Simulation summary

Calculations on Ir₂Y₃ (P-3m1) with DFT-r2SCAN yield an ε_2 at 0.5 eV excluding the intraband (Drude) term of 47, an ε_2 at 0.75 eV excluding the intraband (Drude) term of 27, an ε_2 at 1 eV excluding the intraband (Drude) term of 18, an ε_2 at 1.25 eV excluding the intraband (Drude) term of 10, an ε_2 at 1.5 eV excluding the intraband (Drude) term of 9.5 and an ε_2 at 2 eV excluding the intraband (Drude) term of 20. With r2SCAN + spin-orbit coupling, we obtain for C₁₀H₁₀CuN₂O₄ (P-1) a m_orb(Cu) for M ∥ [1 0.39 0.59] of 0.025 μ_B and a m_orb(Cu) for M ∥ [−0.51 1 0.15] of 0.025 μ_B. Calculations on the (100) facet of BaRh₂ (Fd-3m) (top layer half a plane of Ba, then 2 Rh) with DFT-r2SCAN yield an electron work function of 2.46 eV. Calculations on hole carriers in Al₂MgSe₄ (R-3m) with r2SCAN + spin-orbit coupling yield a maximum PF/τ at 300 K of 3.9 ×10¹⁰ W/(m K² s), a maximum PF/τ at 600 K of 15 ×10¹⁰ W/(m K² s) and a maximum PF/τ at 900 K of 29 ×10¹⁰ W/(m K² s). Calculations on As₄Cu₂Hf₃Pd₂ (Pm) with DFT-r2SCAN yield an orbital-resolved DOS at E_F for Hf 5d (eV⁻¹ per Hf atom) of 0.78, an orbital-resolved DOS at E_F for Pd 4d (eV⁻¹ per Pd atom) of 0.24, an orbital-resolved DOS at E_F for Cu 3d (eV⁻¹ per Cu atom) of 0.095, an orbital-resolved DOS at E_F for As 4s (eV⁻¹ per As atom) of 0.016 and an orbital-resolved DOS at E_F for As 4p (eV⁻¹ per As atom) of 0.15. With DFT-r2SCAN, we obtain for Ge₂PtRb (Cmcm) an ε_2 at 0.5 eV excluding the intraband (Drude) term of 28, an ε_2 at 0.75 eV excluding the intraband (Drude) term of 23, an ε_2 at 1 eV excluding the intraband (Drude) term of 15, an ε_2 at 1.25 eV excluding the intraband (Drude) term of 14, an ε_2 at 1.5 eV excluding the intraband (Drude) term of 14 and an ε_2 at 2 eV excluding the intraband (Drude) term of 11. Calculations on ZrPd3Si2 (P6/mmm) with DFT-r2SCAN yield a density of states within about 0.2 eV of the Fermi energy of 0.966 states/eV per atom, a polycrystalline shear modulus in the Voigt-Reuss-Hill approximation of 48.03 GPa, a polycrystalline Young's modulus (Hill) of 131.8 GPa, an elastic tensor component C11 of 203.9 GPa, an elastic tensor component C12 of 129.2 GPa and an elastic tensor component C13 of 155.2 GPa. With r2SCAN+rVV10, we obtain for AsO₅Sb (P2₁2₁2₁) (NSP calculation) a calculated smallest direct gap of 1.82 eV. With DFT-r2SCAN, we obtain for Fe₅Sn (Cmmm) a minimum Fe–Fe interatomic distance of 2.46 angstrom and a nearest-neighbour Fe–Sn distance of 2.63 angstrom. With mBJ, we obtain for β-NaFeO2-type GeN₂Zn a hole effective mass (harmonic mean over directions) of 0.638 m_0. With BEEF-vdW, we obtain for Cu3Au-type Pt₃Sc a magnetic moment of 0.00 Bohr magnetons per atom. Measurements on NiO (Fm-3m) find a formation enthalpy of -59.3 kcal/mol, or -1.29 eV/atom (298 K). Calculations on NiO (Fm-3m) with r2SCAN+U yield a ΔE_f of -1.23 eV atom⁻¹. Calculations on Fr₄HfSe₄ (I-42m) with r2SCAN+rVV10 yield an E_hull of 0.0 meV per atom, a mass per unit volume of 5.86 g/cm^3 and a heat of formation with spin-orbit effects included of -1.469 eV atom⁻¹. Calculations on AgP₂Se₆V (P1) with r2SCAN+rVV10 and HSE06 yield an electronic part of the relative permittivity (ε_el) of 7.75, an ε_ionic of 2.47, an optical refractive index of 2.78, an optical birefringence of 0.733, a sub-gap reflectivity R of 0.222 and an optical polarizability of 38.8 Å³ per formula unit. With r2SCAN+U and HSE06, we obtain for MnO₆SnTi (P4₂nm) (remark: signs depend on the cell's orientation) a piezoelectric tensor component e15 of -0.16 C m⁻², a piezoelectric tensor component e31 of -0.10 C m⁻² and a piezoelectric tensor component e33 of -0.02 C m⁻². With r2SCAN+rVV10, we obtain for Na6TlCl8 (Fm-3m) a Tl 6s orbital occupancy per atom of 1.5, an occupied Tl 6s band centre relative to the VBM of -4.88 eV, a Tl 6p orbital occupancy per atom of 1.2, a Cl 3p orbital occupancy per atom of 5.7 and an occupied Cl 3p band centre relative to the VBM of -3.05 eV.